With r²SCAN, we obtain for TlAg2CuF8 [I-4, tetragonal] a N_V (300 K) of 6.7e+20 cm⁻³, a VB1–VB2 splitting in the spin channel of the VBM of 0.13 eV and a magnitude of the VBM offset between spin channels of 0.08 eV.
With r²SCAN, we obtain for ScGaO3 [P63/mmc] an effective hole mass parallel to the ab plane of 1.4 m_e and an effective hole mass along the crystallographic c axis of 1.1 m_e.
Calculations on Ba2La2O5 [Pnma, orthorhombic] (300 K) with r²SCAN yield an a-axis κ_ph within one 100 nm crystallite of 1.1 W m⁻¹ K⁻¹, a b-axis lattice thermal conductivity of a single 100 nm grain of 0.96 W m⁻¹ K⁻¹ and an intragrain lattice thermal conductivity along c for a grain size of 100 nm of 1.2 W m⁻¹ K⁻¹.
Calculations on Y5Bi3S [P6_3/mcm, hexagonal] with r2SCAN+rVV10 yield a worst-axis ρ_0λ of 48.6 ×10⁻¹⁶ Ω m².
With MACE-MPA-0 (machine-learned potential), we obtain for ZrTiTa2Mo6 [Amm2, orthorhombic] a polycrystalline shear wave velocity of 2.625 km/s and an elastic-constant Debye temperature T_D of 343.3 K.
With r²SCAN, we obtain for Ba on CdS(10-10) an interfacial energy γ of -5.06 J m⁻².
Calculations on ordered Sc0.5In0.5N [Pmmn, orthorhombic] (at p = 4 GPa) with r²SCAN yield a frequency of the lowest Γ-point optical mode (negative values denote imaginary frequencies) of 122.1 1/cm, an orientation-averaged phonon thermal conductivity at 300 K of 15.68 W m⁻¹ K⁻¹ and an isotopically pure lattice thermal conductivity κ_pure at 300 K, averaged over x, y and z of 15.69 W m⁻¹ K⁻¹.
With r²SCAN, we obtain for Ti2CuSi4 [Cmcm, orthorhombic] a bare intraband plasma frequency ħω_p of 2.87 eV, a lowest bare plasma energy over all polarisations of 1.71 eV, a lowest plasmon energy of 19.16 eV, an α_s (opaque sample) of 45 %, a light transmittance τ_v of a 10 nm layer of 19 % and a hyperbolic bandwidth of 0.00 eV.
With r²SCAN, we obtain for Sc2Nb3Si4 [Pnma] a bulk modulus B_0 of 155 GPa.
With SevenNet-0 (machine-learned potential), we obtain for TaNbSi3C5 [P3m1, trigonal] (+2% strain applied along the [1-100] axis) a V/N of 11.9 Å³/atom.
Calculations on CrNi3 [I4/mmm] with r²SCAN yield a reflectivity (450 nm) of 64 %, a reflectivity (550 nm) of 66 %, a reflectivity (633 nm) of 65 % and a reflectivity (650 nm) of 64 %.
Calculations on LaInSe2 [R-3m] with r2SCAN with spin–orbit coupling yield a valence-band spin splitting of 0.00 meV, a valence-band spin-splitting constant of 0.00 eV Å, a spin-orbit-induced spin splitting in the conduction band of 0.00 meV and a spin-splitting strength α in the conduction band of 0.00 eV Å.
With PBEsol, we obtain for a (100)-oriented surface of Zr2AlSi2 [Immm, orthorhombic] (t_film = 5.8 Å) a computed band-gap energy of 0.00 eV.
With r2SCAN+rVV10 with HSE06 band edges, we obtain for monoclinic TaON(11-1) covered by monoclinic Ag2SiS3(001) a VBO (Ag2SiS3 relative to TaON) of 1.19 eV and a CBO (Ag2SiS3 relative to TaON) of 0.622 eV.
Calculations on conduction electrons in rhodium(III) oxide(II) with HSE06 with spin–orbit coupling yield a maximum PF/τ at 300 K of 16 ×10¹⁰ W/(m K² s), a maximum PF/τ at 600 K of 40 ×10¹⁰ W/(m K² s) and a maximum PF/τ at 900 K of 56 ×10¹⁰ W/(m K² s).
Calculations on Zr3Rh2Pd [Cmmm] with r²SCAN yield an average partial charge on zirconium by Bader partitioning of 1.55 e, an average partial charge on rhodium by Bader partitioning of -1.63 e and an average partial charge on palladium by Bader partitioning of -1.38 e.